Calculated properties

r²SCAN predicts that Pd3Sc2Zn (P-3m1, trigonal) has an optical reflectivity R at 450 nm of 30 %, an optical reflectivity R at 550 nm of 38 %, an optical reflectivity R at 633 nm of 55 % and an optical reflectivity R at 650 nm of 60 %.
r²SCAN predicts that Ag2Ba2Ca (P4/mbm, tetragonal) has an optical reflectivity R at 450 nm of 42 %, an optical reflectivity R at 550 nm of 52 %, an optical reflectivity R at 633 nm of 65 % and an optical reflectivity R at 650 nm of 66 %.
r²SCAN gives IrMn2Ni (I-4m2, tetragonal) an optical reflectivity R at 450 nm of 59 %, an optical reflectivity R at 550 nm of 60 %, an optical reflectivity R at 633 nm of 64 % and an optical reflectivity R at 650 nm of 64 %.
r²SCAN predicts that Ag4GaMg5 (P4/mmm, tetragonal) has an optical reflectivity R at 450 nm of 80 %, an optical reflectivity R at 550 nm of 82 %, an optical reflectivity R at 633 nm of 76 % and an optical reflectivity R at 650 nm of 77 %.
r²SCAN predicts that Pd4Sb (I4/m) has an optical reflectivity R at 450 nm of 49 %, an optical reflectivity R at 550 nm of 57 %, an optical reflectivity R at 633 nm of 59 % and an optical reflectivity R at 650 nm of 60 %.
r²SCAN predicts that NbSiTi2 (Cmcm, orthorhombic) has an optical reflectivity R at 450 nm of 51 %, an optical reflectivity R at 550 nm of 54 %, an optical reflectivity R at 633 nm of 56 % and an optical reflectivity R at 650 nm of 57 %.
r²SCAN gives InNiSc (P-62m, hexagonal) an optical reflectivity R at 450 nm of 51 %, an optical reflectivity R at 550 nm of 54 %, an optical reflectivity R at 633 nm of 56 % and an optical reflectivity R at 650 nm of 55 %.
r²SCAN predicts that La8RhGa2 (C2/m) has an optical reflectivity R at 450 nm of 60 %, an optical reflectivity R at 550 nm of 63 %, an optical reflectivity R at 633 nm of 63 % and an optical reflectivity R at 650 nm of 63 %.
r²SCAN predicts that ScZrInGa (P4mm) has an optical reflectivity R at 450 nm of 49 %, an optical reflectivity R at 550 nm of 50 %, an optical reflectivity R at 633 nm of 50 % and an optical reflectivity R at 650 nm of 49 %.
r²SCAN gives GaN2PTi4 (P-6m2, hexagonal) an optical reflectivity R at 450 nm of 54 %, an optical reflectivity R at 550 nm of 56 %, an optical reflectivity R at 633 nm of 53 % and an optical reflectivity R at 650 nm of 52 %.
r²SCAN predicts that Au4Mg3 (I4/mmm, tetragonal) has an optical reflectivity R at 450 nm of 81 %, an optical reflectivity R at 550 nm of 80 %, an optical reflectivity R at 633 nm of 82 % and an optical reflectivity R at 650 nm of 83 %.
r²SCAN gives LaPtGe3 (I4mm) an optical reflectivity R at 450 nm of 53 %, an optical reflectivity R at 550 nm of 57 %, an optical reflectivity R at 633 nm of 60 % and an optical reflectivity R at 650 nm of 60 %.
r²SCAN predicts that Ni2InAl (P63/mmc) has an optical reflectivity R at 450 nm of 47 %, an optical reflectivity R at 550 nm of 44 %, an optical reflectivity R at 633 nm of 42 % and an optical reflectivity R at 650 nm of 42 %.
r²SCAN predicts that Ba4Pd3 (I-43d) has an optical reflectivity R at 450 nm of 46 %, an optical reflectivity R at 550 nm of 35 %, an optical reflectivity R at 633 nm of 43 % and an optical reflectivity R at 650 nm of 44 %.
r²SCAN gives Ag4La5Sc (P4/mmm, tetragonal) an optical reflectivity R at 450 nm of 49 %, an optical reflectivity R at 550 nm of 53 %, an optical reflectivity R at 633 nm of 53 % and an optical reflectivity R at 650 nm of 54 %.
r²SCAN predicts that Nb12Pd3Ta (Pmmm, orthorhombic) has an optical reflectivity R at 450 nm of 64 %, an optical reflectivity R at 550 nm of 66 %, an optical reflectivity R at 633 nm of 67 % and an optical reflectivity R at 650 nm of 67 %.